First-principles data

## GaN–a-Hf0.9P0.1O2.05 interface
r2SCAN with hybrid band edges results
remark: a learned potential made the glass; this method failed a lab check: barrier for electrons
electron barrier: 2.18 eV

## Pb2IrF8 [C2/m]
r²SCAN results
mean Bader charge (Pb): 1.66 e
mean Bader charge (Ir): 2.18 e
mean Bader charge (F): -0.69 e

## VPt [P2_1/m]
revTPSS results
density of states within about 0.2 eV of the Fermi level: 0.992 states/eV per atom
mean Fermi velocity: 3.172 10⁵ m/s

## ZnIr2Te4 [Fd-3m]
r2SCAN+rVV10 results
rms displacement along one axis at 298 K (Zn): 0.100 Å
rms displacement along one axis at 298 K (Ir): 0.067 Å
rms displacement along one axis at 298 K (Te): 0.073 Å

## Ba3MgSi2 [Ibam]
r²SCAN results
rms displacement at 298 K (Si, a): 0.115 Å
rms displacement at 298 K (Si, b): 0.123 Å
rms displacement at 298 K (Si, c): 0.122 Å

## Y4Os2N [Fd-3m]
r²SCAN results
density: 9.06 g/cm³
energy above competing phases: 202 meV/atom
cohesive energy: 5.90 eV/atom
states at Fermi level: 0.55 per eV per atom

## NaYGeO4 [Pnma]
r²SCAN results
bulk modulus: 96 GPa

## NaInCr4S8 [F-43m]
r²SCAN results
other spins edge below the valence band top: 0.24 eV
other spins edge above the conduction band bottom: 0.32 eV

## Sr2Cu2Sn [Immm]
r²SCAN results
reflectance (450 nm): 46 %
reflectance (550 nm): 59 %
reflectance (633 nm): 61 %
reflectance (650 nm): 61 %

## Hf3Zr3AlBi2 [P-62m]
r²SCAN results
wavelength (dip in reflectance): 470 nm
reflectance (dip in reflectance): 41 %

## Sc2ZnN [P63/mmc]
r²SCAN results
bulk modulus: 105 GPa

## Ta3Zn3N [Fd-3m], neutral N vacancy defect, N-rich chemical potentials
r²SCAN results
unrelaxed formation energy: 3.33 eV
change of net moment: 0.0 μB

## C17H15ClO2S [P-1]
r2SCAN+rVV10 results
volume: 10.1 Å³ per atom

## Na3P(0001) [P6_3/mmc] on top of Al2O3(0001) [R-3c]
r2SCAN+rVV10 with HSE06 band edges results
valence offset (film less substrate): 2.63 eV
conduction offset (film less substrate): -4.41 eV

## SrCaZnAsP [Cmc2_1], T = 600 K
r²SCAN results
median free path (heat carriers): 15 nm
median speed (heat carriers): 2.5 km/s
median lifetime (heat carriers): 4.8 ps

## Ca3In2Ga4 [C2/m]
r²SCAN results
energy of formation: -0.53 eV per atom